| compound | space group | method | remark | result |
|---|---|---|---|---|
| La₂NiOsO₆ | R3̄ | r2SCAN+U | - | energy above hull 60 meV/atom; density 8.40 g/cm³; formation energy with spin-orbit coupling -2.531 eV/atom |
| La₄PtO₇ | C2/m | r2SCAN | - | mean Bader charge (La) 2.10 e; mean Bader charge (Pt) 0.75 e; mean Bader charge (O) -1.31 e |
| Sc₂Zn₂Ge₃ | C2/m | r2SCAN | - | formation energy -0.5 eV/atom |
| CdAl₄O₇ | C2/c | r2SCAN shifted to the HSE06 gap | - | refractive index at 589 nm (at 17° from a) 1.65; refractive index at 589 nm (along b) 1.66; refractive index at 589 nm (at 32° from c) 1.68 |
| Ca8PdAu2 | C2/m | r2SCAN | - | unscreened plasma energy of free electrons 2.47 eV; least unscreened plasma energy over polarisations 2.18 eV; lowest plasmon 9.96 eV; plasmonic quality −ε1/ε2 at 633 nm 1.3; sunlight absorbed by an opaque piece 31 %; daylight through a 10 nm film 53 % |
| C₈H₆N₂S₆ | P2₁/c | HSE06 | - | theoretical band gap 1.1 eV |
| Si3H | R-3m | r2SCAN+rVV10 | - | electrons per atom (filled shells, Si 3p) 2.8; band centre from the valence band top (filled shells, Si 3p) -3.66 eV; electrons per atom (filled shells, H 1s) 1.1; band centre from the valence band top (filled shells, H 1s) -5.17 eV |
| K₂TlCdCl₅ | Immm | r2SCAN+rVV10 | - | hole mass (along b) 0.53 m_e |
| Cu₃Ag₃Sn₄Si₆P₁₂ | R3m | HSE06 | - | theoretical least direct gap 0.56 eV; density 4.73 g/cm³; energy above competing phases 33 meV/atom |
| ZrWO₅ | P4/nmm | r2SCAN+rVV10 | - | volume 14 Å³/atom |
| Mg₂Hg₃Te₅ | I4̄m2 | r2SCAN | - | lowest optical phonon at the zone centre (negative if imaginary) 18.83 cm⁻¹ |
| RaFeOsO₆ | P312 | r2SCAN+U | - | field gradient's asymmetry (Ra) 0.00; field gradient Vzz (Fe) -0.66 ×10²¹ V/m²; field gradient's asymmetry (Fe) 0.00; field gradient Vzz (O) 6.34 ×10²¹ V/m²; field gradient's asymmetry (O) 0.70 |
| Sr3La(CN2)2F5 | Cm | r2SCAN + SOC | - | valence spin splitting 5 meV; valence spin splitting coefficient α 0.06 eV Å; conduction spin splitting 0.00 meV |
| amorphous BCN (atomic ratio B:C:N = 75:9:16, 2.434 g/cc) | - | r2SCAN with HSE06's shift | a learned potential made the glass; this method failed a lab check: refractive index | refractive index at 633 nm 2.959 |
| Dy₂Hf₂Mo₇O₂₈ | C2/c | r2SCAN | - | mean Bader basin volume (Dy) 13.1 Å³; mean Bader basin volume (Hf) 10.1 Å³; mean Bader basin volume (Mo) 11.3 Å³; mean Bader basin volume (O) 17.8 Å³ |
| LaMgCuIn | F4̄3m | r2SCAN | - | elastic constant (C11) 81.8 GPa; elastic constant (C12) 45.8 GPa; elastic constant (C44) 22.3 GPa |